Simulation summary

r2SCAN+rVV10 run on Ba2La8Al2Sb2O3 (P4/mmm) finished: surface energy for the energetically favored orientation and termination = 0.44 J m-2, work function ϕ of the energetically favoured termination of the easiest-to-form crystal face = 1.93 eV